Computed values

Calculations on V on Ta's site in Ca4Ta2O9 (space group P21/c) (site 4e at 0.17 0.51 0.34) with hybrid DFT (HSE06) yield an acceptor ionization energy (-1/0) of 2.87 eV, a transition level ε(-1/0) measured down from the CBM of 2.70 eV, a transition level ε(-2/-1) measured from the VBM of 3.97 eV, a transition level ε(-2/-1) measured down from the CBM of 1.61 eV, a transition level ε(-3/-2) measured from the VBM of 5.44 eV and a transition level ε(-3/-2) measured down from the CBM of 0.13 eV.
With hybrid DFT (HSE06), we obtain for interstitial C in amorphous HfO2 (mean over sites) (remark: this method failed its lab check; a learned potential made the glass) a transition level ε(+3/+4) measured from the VBM of 3.77 eV, a transition level ε(+3/+4) measured down from the CBM of 1.85 eV, a transition level ε(+2/+3) measured from the VBM of 2.02 eV, a transition level ε(+2/+3) measured down from the CBM of 3.60 eV, a transition level ε(+1/+2) measured from the VBM of 3.80 eV and a transition level ε(+1/+2) measured down from the CBM of 1.82 eV.
Calculations on Zn on Si's site next to interstitial Na in diamond cubic Si (space group Fd-3m) with DFT (r2SCAN) (remark: at or just beyond a band edge in HSE06) yield a transition level ε(0/+1) measured from the VBM of -0.08 eV.
With hybrid DFT (HSE06), we obtain for a F substitutional on O (F_O) in O4ScY (space group Cm) (Wyckoff position 2a (0.59, 0, 0.76)) (remark: further charges may be stable) a transition level ε(-1/+1) measured from the VBM of 2.03 eV and a transition level ε(-1/+1) measured down from the CBM of 3.42 eV.